DFT-r2SCAN gives Ba2BiIrO6 (space group Fm-3m) a CIELAB lightness L* of 58, an a* (CIELAB colour) of -3, a b* (CIELAB color) of -7 and a C*ab of 8.